Simulation summary

formula	symmetry	method	remark	result
Rh3ZnGa2	P4/mmm	hybrid DFT (HSE06)	-	unit-cell volume (6 atoms) 80.43 Å³
Pb3YTe4	Cmmm	PET-OMAD-S (machine-learned potential)	doubtful: it relaxed to a cell whose proportions differ from the given one's by over 8%	unit-cell volume 520.7 Å³; number of formula units Z 2